Simulation summary

With DFT-r2SCAN, we obtain for HfZr2MoN4 [I4/mmm] a unit-cell volume (Z = 2) of 183.9 Å³.
Calculations on BaHfWN₄ [P2₁/m] with DFT-r2SCAN yield a unit-cell volume of 236.2 Å³, a number of atoms in the cell of 14 and a volume per atom of 16.87 Å³.
Calculations on bcc elemental antimony with rSCAN yield a unit-cell volume (2 atoms) of 53.79 Å³.
Calculations on BaPbSrCaTe₄ [P2/m] with TM yield a unit-cell volume (Z = 1) of 292.3 Å³ and a volume per atom of 36.53 Å³.
With DFT-r2SCAN, we obtain for Sn (elemental tin) [P6/mmm] a unit-cell volume of 27.51 Å³ and a number of atoms in the cell of 1.
Calculations on Pd₃O₈ [R3̄] with DFT-r2SCAN yield a unit-cell volume (hexagonal axes) of 362.8 Å³ and a number of atoms in the cell of 33.
With DFT-HSE06, we obtain for KBC [P6₃/mmc] a unit-cell volume of 68.85 Å³ and a number of formula units Z of 2.
Calculations on MgCo [P4/mmm] with DFT-PBEsol yield a unit-cell volume (2 atoms) of 27.48 Å³.